| Crystal | Symmetry | System | Functional | Result |
|---|---|---|---|---|
| BaCuF6 | No. 2 | - | DFT-HSE06 | computed energy gap 2.0 eV |
| hexagonal SrNiO3 | P63/mmc | - | DFT-r2SCAN | formation energy -1.9 eV atom⁻¹ |
| AuZr2O2 | No. 139 | - | DFT-r2SCAN | plasma frequency ωp 4.12 eV; rms electron group velocity at EF 4.80 ×10⁵ m/s; electrical resistivity times electron MFP 14.6 ×10⁻¹⁶ Ω m²; lowest free-carrier plasma energy 2.54 eV; largest principal plasma frequency 4.71 eV; product of resistivity and electron mean free path along the most favourable axis 11.4 ×10⁻¹⁶ Ω m² |
| CsScIr5Si2 | P4/mmm | - | DFT-r2SCAN | D_calc 11.04 g/cm3; signed distance to the hull of all other phases (positive above) 192 meV atom⁻¹; cohesive energy of the solid 6.03 eV atom⁻¹; electronic DOS g(EF) 0.35 per eV per atom |
| LiScRhP | F-43m | - | MS2 | volume per atom 14 Å3/atom |
| LiY2Mg2AlB12 | No. 25 | (2 1 0) face | DFT-r2SCAN | surface energy per unit area 1.9 J m⁻² |
| Fe(VO)2(PO4)2 | No. 14 | - | DFT-HSE06 | largest magnitude of the magnetisation integrated over one Fe-centred atomic sphere 3.48 Bohr magnetons; largest magnitude of the magnetisation integrated over one V-centred atomic sphere 0.75 Bohr magnetons |
| ZnIrSbS2 | No. 29 | - | r²SCAN+rVV10 | rigidity modulus 68 GPa; Young's modulus 173 GPa |